Simulation summary

Within DFT-r2SCAN, Li2Ca7TlN2 (Cmmm) is found to have a heat of formation of -0.56 eV atom⁻¹.
Within DFT-r2SCAN, Sr₂Pd₃SnGe₄ (P-4m2) is found to have a reflectivity (450 nm) of 45 %, a reflectivity (550 nm) of 52 %, a reflectivity (633 nm) of 58 % and a reflectivity (650 nm) of 58 %.